[HSE06] Na2BiSnBr8 [P2/m]: theoretical E_g (direct) = 0.84 eV, theoretical band-gap energy (incl. SOC) = 0.76 eV
[r2SCAN] B19 NiTi [Pmma]: density of states N(E) averaged over approximately E_F ± 0.2 eV = 0.902 states/eV per atom, average electron speed at the Fermi level = 2.891 10⁵ m/s